{"compound": "Zr3Ir2Cu", "space_group": "P4/mmm", "method": "SevenNet-0 (machine-learned potential)", "lowest ω_opt(Γ) (< 0 if imaginary) [cm-1]": 36.29}
{"compound": "BiCaKI6", "space_group": "#149", "system": "+0.8% biaxial strain in the (0001) plane", "method": "PBEsol", "lowest ω_opt(Γ) (< 0 if imaginary) [cm-1]": 13.37, "⟨ε∞⟩": 4.246, "static refractive index n(0) averaged over directions": 2.061, "Δn (ne − no)": -0.125}
{"compound": "TiNiGe", "space_group": "Pnma", "system": "+1% uniaxial strain along [010]", "method": "r2SCAN", "lowest ω_opt(Γ) (< 0 if imaginary) [cm-1]": 107.5}
{"compound": "CaMg2Ag2", "space_group": "I4/mmm", "system": "+2% biaxial strain in the (100) plane", "method": "vdW-DF2", "lowest ω_opt(Γ) (< 0 if imaginary) [cm-1]": 65.28}
{"compound": "Zn2Cd2MgSr", "space_group": "#164", "method": "HSE06", "lowest ω_opt(Γ) (< 0 if imaginary) [cm-1]": 54.64}
{"compound": "Rb2AsOF5", "space_group": "#107", "system": "+0.5% biaxial strain in the (110) plane", "method": "PBEsol", "lowest ω_opt(Γ) (< 0 if imaginary) [cm-1]": 41.47, "⟨ε∞⟩": 2.122, "static refractive index n(0) averaged over directions": 1.457}
{"compound": "BaPdZn2Sn", "space_group": "Imm2", "system": "at 2 GPa", "method": "HSE06", "lowest ω_opt(Γ) (< 0 if imaginary) [cm-1]": -37.74}
{"compound": "Ga2Al3PSb4", "space_group": "R3m", "system": "+1.5% shear strain between [0001] and [11-20]", "method": "PBEsol", "lowest ω_opt(Γ) (< 0 if imaginary) [cm-1]": 35.72}